Calculated properties

| Crystal | Space group | Case | Functional | Remark | Formation energy per atom [eV atom⁻¹] | experiment |
|---|---|---|---|---|---|---|
| Mg2Pd3Sn | Cmmm | - | r2SCAN | - | -0.7 | - |
| CsCuTe3Se | P212121 | - | r²SCAN+rVV10 | - | -0.5 | - |
| LaPd5Ge2 | Immm | - | r2SCAN | - | -0.7 | - |
| MgPd14Sn | P4/mmm | - | r2SCAN | - | -0.3 | - |
| VMn3Ga2C2 | P3m1 | - | HSE06 | - | -0.1 | - |
| epsilon-VO(PO4) | Cc | - | r2SCAN | - | -2.4 | VO(PO4) (phase not stated): formation enthalpy = -1658.5 kJ/mol (298 K) |
| AgHgZnGaSe4 | I-4 | - | r²SCAN+rVV10 | - | -0.5 | - |
| LiBF4·H2O | Pnna | - | r2SCAN | - | -2.5 | - |
| Ni8Cd | I4/mmm | - | r2SCAN | - | 0.1 | - |
| Mg3Y3RhAgZn | P-6 | - | HSE06 | doubtful: it includes the strain energy of another functional's geometry | -0.5 | - |
| CaAu10Al2 | Fmmm | - | r2SCAN | - | -0.4 | - |
| Cr2TaMoC4 | Pmm2 | - | N12 | doubtful: it includes the strain energy of another functional's geometry | -0.1 | - |
| RbPb2Cl5 | P21/c | - | B3LYP | - | -1.6 | - |
| LaNi2Zn10 | Fmmm | - | r2SCAN | - | -0.2 | - |
| WRu5Ga4 | P4/mmm | - | r2SCAN | - | -0.3 | - |
| Na2SrSe2 | P-3m1 | - | RPA@r²SCAN | - | -1.7 | - |
| Rb2CaI2Br2 | I4/mmm | - | r²SCAN+rVV10 | - | -2.0 | - |
| Au2HgSiS3Se | Cm | - | LDA | doubtful: it includes the strain energy of another functional's geometry | -0.2 | - |
| SrW2O6 | C2/m | - | BLYP | - | -2.6 | - |
| Rh4ZnGe2 | P4/mmm | - | r2SCAN | - | -0.5 | - |
| CeIr2 | Fd-3m | - | HSE06+D3 | - | -0.7 | - |
| HfNiBi | Pmma | - | r2SCAN | - | -0.4 | - |
| CsCuRhCl6 | C2 | - | r²SCAN+rVV10 | - | -1.2 | - |
| HfZrTi2Se2Te6 | Pm | superlattice period 1 + 1 | LDA | doubtful: it includes the strain energy of another functional's geometry | -0.9 | - |
| Ba3Pd2Sb4 | C2/m | - | r²SCAN+rVV10 | - | -1.0 | - |
| LaNiGe2 | R-3m | - | HSE06 | - | -0.8 | - |
| scandium bismuthide (ScBi) | Pm-3m | - | PBEsol | - | -0.5 | - |
| MnFe2Ru | P4/mmm | - | r2SCAN | - | 0.0 | - |
| K2Lu(CO3)(PO4) | P21/m | - | r2SCAN | - | -2.6 | - |
| RhZn2 | I41/amd | - | r2SCAN | - | -0.4 | - |
| Zr4BN | Imma | - | r2SCAN | - | -0.9 | - |
| YMn3Pd12 | P4/mmm | - | r2SCAN | - | -0.5 | - |